Computed values

* Pb2CdS2Se (space group I4/mmm): DFT (PBEsol) density of states within about 0.4 eV of the Fermi energy 0.137 states/eV per atom
* Fe3Ga2Si4 (space group Cmcm): SG4 density of states within about 0.4 eV of the Fermi energy 0.363 states/eV per atom
* TaRhSi (space group Pnma), substitutional vanadium on the Ta site, 1 in 8: r²SCAN+SOC (remark: doubtful: the average over energy may be far from the value at the Fermi level itself, and can even change the other way) density of states within about 0.4 eV of the Fermi energy 0.349 states/eV per atom
* La3RhZn2 (space group P4/mmm): HISS+SOC density of states within about 0.4 eV of the Fermi energy 0.665 states/eV per atom
* Ti5VC6 (space group P-3m1): r2SCAN meta-GGA density of states within about 0.4 eV of the Fermi energy 0.218 states/eV per atom
* Pt4Te3SSe4 (space group Cm): HSE06+D3(BJ) density of states within about 0.4 eV of the Fermi energy 0.225 states/eV per atom, ΔH_mix relative to PtSSe (P2/m) and PtTeSe (P2/m) 14.01 meV atom⁻¹
* VNiPd (space group Pmmn), on the lattice of NbNiPd: DFT (PBEsol) density of states within about 0.4 eV of the Fermi energy 1.031 states/eV per atom
* Ta2W3Si10 (space group C2/m): DFT-LDA density of states within about 0.4 eV of the Fermi energy 0.234 states/eV per atom